Cu₃FeZr₄ (P4/mmm, tetragonal)
functional: r²SCAN
unit cell volume: 137.4 Å³
number of formula units Z: 1
volume per atom: 17.17 Å³

Mn₃Ge (Pm3̄m, cubic)
functional: GGA-PBEsol
cell volume (4 atoms): 46.78 Å³
volume per atom: 11.69 Å³

Ti3Pd (Pm-3n)
functional: r²SCAN
unit cell volume (Z = 2): 129.2 Å³

SbGaSe2Te (R3m)
functional: DFT-LDA
unit-cell volume (hexagonal axes, 15 atoms): 376.4 Å³

GaAlAg₂Se₄ (I4̄, tetragonal)
functional: r²SCAN
unit cell volume: 395.8 Å³
number of atoms in the cell: 16

SrSc2O4 (Ama2)
functional: rigid-ion Morse (force field)
volume of the conventional unit cell (Z = 4): 511.3 Å³

Bi₃YO₄Cl₄ (Pmm2, orthorhombic)
functional: r2SCAN+rVV10
unit cell volume (Z = 1): 219.4 Å³

La2FeAl3 (P63/mmc)
functional: r²SCAN
volume of the unit cell: 259.3 Å³
number of atoms in the cell: 12

Sn2Si3C5 (R3m)
functional: GGA-PBEsol
conventional cell volume (hexagonal axes): 375.0 Å³
number of atoms in the cell: 30

MgHg4STe4 (Imm2)
functional: GGA-PBEsol
unit cell volume: 639.4 Å³
number of formula units Z: 2
volume per atom: 31.97 Å³

TaCaO₃ (Imma, orthorhombic)
functional: r2SCAN+rVV10
cell volume V (Z = 4): 244.5 Å³

ErDySm₂N₄ (P2/m, monoclinic)
functional: r²SCAN
unit cell volume (Z = 1): 121.6 Å³
volume per atom: 15.20 Å³

MoPdBa₂O₆ (Fm3̄m, cubic)
functional: r2SCAN+U
volume of the conventional unit cell: 559.2 Å³
number of atoms in the cell: 40

Fe2CoPd3 (P4/mmm)
functional: r²SCAN
unit cell volume: 81.39 Å³
number of formula units Z: 1
volume per atom: 13.56 Å³

CuMgSr₂ (P4mm, tetragonal)
functional: OFR2
cell volume (4 atoms): 122.9 Å³

Rh₃KO₆ (P6̄m2, hexagonal)
functional: r²SCAN
unit cell volume (60 atoms): 922.8 Å³
volume per atom: 15.38 Å³